First-principles data

arsenic dioxide (AsO2) (Im-3m) | DFT (LDA) | volume of the conventional unit cell: 398.0 Å³ | number of formula units Z: 12
LiYCu2O4 (P4/mmm) | DFT-r2SCAN | volume of the conventional unit cell (8 atoms): 86.88 Å³
NbIrCo2 (P4/mmm) | r²SCAN+rVV10 | volume of the conventional unit cell: 51.59 Å³ | number of atoms in the cell: 4
BaClBr (Pnma) | DFT-PBEsol | volume of the conventional unit cell (Z = 4): 387.1 Å³
ReMo3Se8 (Imm2) | GFN1-xTB (tight binding) (remark: doubtful: it relaxed to a cell whose proportions differ from the given one's by over 8%) | volume of the conventional unit cell: 474.7 Å³ | number of formula units Z: 2
TaV6N7 (R-3) | DFT-PBEsol | volume of the conventional unit cell (hexagonal axes): 371.8 Å³ | number of atoms in the cell: 42
Nb2MoS2Se4 (P3m1) | rev-vdW-DF2 | volume of the conventional unit cell (9 atoms): 190.2 Å³
Mn4InAlB4 (Cmmm) | DFT-PBEsol (remark: doubtful: it relaxed to a cell whose proportions differ from the given one's by over 8%) | volume of the conventional unit cell: 191.8 Å³ | number of formula units Z: 2 | volume per atom: 9.588 Å³
orthorhombic dicobalt silicide | rVV10 | volume of the conventional unit cell (12 atoms): 129.2 Å³
copper indium disulfide (CuInS2) (Pna2_1) | DFT-HSE06 | volume of the conventional unit cell: 344.8 Å³ | number of formula units Z: 4
VWIrNi (Pmmm) | vdW-DF-cx | volume of the conventional unit cell: 53.02 Å³ | number of atoms in the cell: 4
antifluorite disodium selenide (Fm-3m) | PET-MAD-S 1.6 (machine-learned potential) | volume of the conventional unit cell (Z = 4): 311.1 Å³
NaLiNb2O6 (R3) | DFT-r2SCAN | volume of the conventional unit cell (hexagonal axes): 359.0 Å³ | number of formula units Z: 3
Ge3SSeTe (P3m1) | MACE-MPA-0 (machine-learned potential) | volume of the conventional unit cell (Z = 1): 145.1 Å³
Sc3FeC4 (Immm) | DFT (LDA) | volume of the conventional unit cell (16 atoms): 168.7 Å³ | volume per atom: 10.55 Å³
CuClI (P-1) | SevenNet-0 (machine-learned potential) | volume of the conventional unit cell (6 atoms): 185.6 Å³
In3P2Sb (Cm) | Hartree-Fock | volume of the conventional unit cell: 713.0 Å³ | number of formula units Z: 4 | volume per atom: 29.71 Å³
Na3Ni7Al6O24 (Amm2) | DFT-HSE06 | volume of the conventional unit cell: 875.2 Å³ | number of atoms in the cell: 80
RhAg12Au7Zn8 (R3m) | DFT-r2SCAN | volume of the conventional unit cell (hexagonal axes, Z = 3): 1376 Å³ | volume per atom: 16.38 Å³
Eu6O5Br4 (P-4m2) | DFT-PBE | volume of the conventional unit cell: 361.2 Å³ | number of formula units Z: 1
Sc3TlO (Pm-3m) | DFT-PBEsol | volume of the conventional unit cell: 85.22 Å³ | number of atoms in the cell: 5 | volume per atom: 17.04 Å³
In3AlAs3P (P4/mmm) | PET-OMat-S (machine-learned potential) | volume of the conventional unit cell (8 atoms): 176.1 Å³ | volume per atom: 22.02 Å³
TlSb2O4Br (P4/mmm) | DFT (LDA) | volume of the conventional unit cell (8 atoms): 123.5 Å³ | volume per atom: 15.44 Å³
Ru4CuAl3 (P4/mmm) | mBEEF | volume of the conventional unit cell (Z = 1): 103.3 Å³
LaLuF6 (P2/m) | DFT-PBE | volume of the conventional unit cell: 127.3 Å³ | number of formula units Z: 1
CoAuSn4 (P4/mmm) | DFT-HSE06 | volume of the conventional unit cell: 131.7 Å³ | number of formula units Z: 1
tin difluoride (SnF2) (Ama2) | DFT-r2SCAN | volume of the conventional unit cell (Z = 4): 216.7 Å³
FeMo(SO4)3 (R-3) | DFT-r2SCAN | volume of the conventional unit cell (hexagonal axes): 1365 Å³ | number of formula units Z: 6
Sc2RhPd (Fm-3m) | DFT-r2SCAN | volume of the conventional unit cell: 275.2 Å³ | number of atoms in the cell: 16
RbHgAsSe3 (P2_1/m) | r²SCAN+rVV10 | volume of the conventional unit cell: 338.4 Å³ | number of atoms in the cell: 12
Fe6MnGe (P4/mmm) | PET-OMat-S (machine-learned potential) | volume of the conventional unit cell (8 atoms): 92.04 Å³ | volume per atom: 11.51 Å³
potassium antimony hexafluoride (KSbF6) (R-3) | PBE0 | volume of the conventional unit cell (hexagonal axes): 392.6 Å³ | number of atoms in the cell: 24